Computed values

- orthorhombic Cu₂GeS₄Zn, evaluated at temperature T = 600 K: r2SCAN lattice thermal conductivity within one 100 nm grain (a) 2.3 W/(m K), lattice thermal conductivity within one 100 nm grain (b) 1.9 W/(m K), lattice thermal conductivity within one 100 nm grain (c) 2.3 W/(m K)
- fergusonite NbO₄Sm, evaluated at temperature T = 300 K: r2SCAN lattice thermal conductivity within one 100 nm grain (a) 3.4 W/(m K), lattice thermal conductivity within one 100 nm grain (b) 2.7 W/(m K), lattice thermal conductivity within one 100 nm grain (c) 3.7 W/(m K)
- monoclinic AsCaCrO₅ (No. 15), evaluated at temperature T = 300 K: r²SCAN+U lattice thermal conductivity within one 100 nm grain (a) 3.6 W/(m K), lattice thermal conductivity within one 100 nm grain (b) 3.2 W/(m K), lattice thermal conductivity within one 100 nm grain (c) 3.8 W/(m K)
- trigonal As₂Cl₉Cs₃ (No. 164), evaluated at temperature T = 300 K: r²SCAN+rVV10 lattice thermal conductivity within one 100 nm grain (a) 0.49 W/(m K), lattice thermal conductivity within one 100 nm grain (b) 0.49 W/(m K), lattice thermal conductivity within one 100 nm grain (c) 0.44 W/(m K)
- orthorhombic Al₂CaS₂Se₂ (No. 66), evaluated at temperature T = 300 K: r2SCAN lattice thermal conductivity within one 100 nm grain (a) 2.6 W/(m K), lattice thermal conductivity within one 100 nm grain (b) 1.1 W/(m K), lattice thermal conductivity within one 100 nm grain (c) 0.90 W/(m K)
- orthorhombic AlCo₂O₄ (No. 74), evaluated at temperature T = 600 K: r²SCAN+U lattice thermal conductivity within one 100 nm grain (a) 12 W/(m K), lattice thermal conductivity within one 100 nm grain (b) 12 W/(m K), lattice thermal conductivity within one 100 nm grain (c) 10 W/(m K)
- Mg6MnVO8 (P4/mmm), at 300 K: r²SCAN+U lattice thermal conductivity within one 100 nm grain (a) 14 W/(m K), lattice thermal conductivity within one 100 nm grain (b) 14 W/(m K), lattice thermal conductivity within one 100 nm grain (c) 8.8 W/(m K)
- rhombohedral CuMnSTe (No. 160), evaluated at temperature T = 300 K: r2SCAN (remark: metallic, and in good metals electrons carry most of the heat; the lattice part leaves out scattering by electrons, so may be too high) lattice thermal conductivity within one 100 nm grain (a) 3.5 W/(m K), lattice thermal conductivity within one 100 nm grain (b) 3.5 W/(m K), lattice thermal conductivity within one 100 nm grain (c) 2.8 W/(m K)